Crystal & Space group & System & Theory & min. optical phonon freq. at Γ (imag. as negative) [cm⁻¹] \\
\hline
Rb$_{3}$KCl$_{4}$F$_{4}$ & Amm2 & [001]–[100] shear strain: +5.4% & r²SCAN & 46.78 \\